First-principles data

- Tl2MgSnS4 (thallium magnesium tin sulfide) (I-42m): r2SCAN+rVV10 mean Bader charge (Tl) 0.62 e, mean Bader charge (Mg) 1.67 e, mean Bader charge (Sn) 1.56 e, mean Bader charge (S) -1.12 e